Simulation summary

At the r2SCAN level, changoite (Na2Zn(SO4)2·4H2O) shows a volume of the unit cell (50 atoms) of 489.0 Å³. At the r2SCAN level, ThC (P-62m) shows a volume of the unit cell of 222.6 Å³ and a number of atoms in the cell of 12. According to HSE06, TiCu3LiTe4 (P-43m) has a volume of the unit cell of 229.5 Å³, a number of formula units Z of 1 and a volume per atom of 25.50 Å³. According to PBEsol, Co2WNb3Si4 (C2) has a volume of the unit cell of 271.8 Å³ and a number of formula units Z of 2.